Calculated properties

Mg₂RhTe (space group Cmcm) / DFT-r2SCAN / unit-cell volume 342.1 Å³ / number of atoms in the cell 16
CdSnS2 (space group R3m) / r2SCAN+D3(BJ) / unit-cell volume (hexagonal axes, Z = 3) 329.7 Å³ / volume per atom 27.47 Å³
AlVO₃ (space group R3c) / r2SCAN+U / unit-cell volume (hexagonal axes) 279.9 Å³ / number of atoms in the cell 30
Ag₈Ga (space group I4/mmm) / DFT-r2SCAN / unit-cell volume 308.3 Å³ / number of atoms in the cell 18
BC₂N (space group P222₁) / PET-MAD-S 1.6+D3(BJ) (machine-learned potential) / unit-cell volume (8 atoms) 46.50 Å³
Li₂ZrTeO₆ (space group R3) / DFT-PBEsol / unit-cell volume (hexagonal axes, 30 atoms) 323.0 Å³ / volume per atom 10.77 Å³
VTa₃Si₄ (space group Pmm2) / DFT (LDA) / unit-cell volume (Z = 1) 118.0 Å³ / volume per atom 14.76 Å³
PmBr₂F (space group R3m) / r2SCAN+rVV10 / unit-cell volume (hexagonal axes, 12 atoms) 302.0 Å³
Rh₂GeSi (space group Pmc2₁) / DFT-r2SCAN / unit-cell volume 114.8 Å³ / number of formula units Z 2
GaAl₆PAs₆ (space group Cm) / DFT-r2SCAN / unit-cell volume (28 atoms) 629.9 Å³
FeCo₂Ni (space group P2/m) / SevenNet-l3i5 (machine-learned potential) / unit-cell volume (Z = 1) 44.72 Å³
Rh2O3(II)-type In₂O₃ / DFT-PBEsol / unit-cell volume 247.6 Å³ / number of atoms in the cell 20
ordered Mg₀.₅Hg₀.₅O (space group P6₃/mmc) / LAK / unit-cell volume (8 atoms) 110.3 Å³
Al₂O₃(CO₂) (space group P6₃/mmc) / r2SCAN+rVV10 / unit-cell volume (16 atoms) 180.2 Å³
CaGe₃Se₆ (space group R3) / DFT-r2SCAN / unit-cell volume (hexagonal axes) 790.5 Å³ / number of formula units Z 3
ordered Sn₀.₂₅Ge₀.₆₂₅Si₀.₁₂₅ (space group Pmm2) / PET-OMat-S (machine-learned potential) / unit-cell volume 211.4 Å³ / number of atoms in the cell 8